Q: What does r²SCAN give for BaNi2Ge2 in No. 139?
A: The magnetic moment is 0.00 μB per formula unit.

Task: estimate the r2SCAN+rVV10 result for Tl2Ac2PaS6 in No. 12.
Answer: magnetic moment 1.00 μB per formula unit

Q: What does r2SCAN+rVV10 give for CrMoCl6 in No. 146 (remark: the magnetic order is undecided)?
A: The magnetic moment is 6.0 μB per formula unit.

Q: What does r2SCAN+rVV10 give for Rb5Li8Mg6H8F17 in No. 65?
A: The magnetic moment is 0.00 μB per formula unit.